When ZnHf2N (space group P63/mmc, hexagonal) is calculated with CHGNet 0.3.0 (machine-learned potential), the atomic volume is 15.7 Å3/atom. We ran HSE on Si-I and found that its calculated Eg (direct) is 3.31 eV. When Si (Fd-3m) is measured, the smallest direct gap is 3.5 eV (298 K, at zone centre).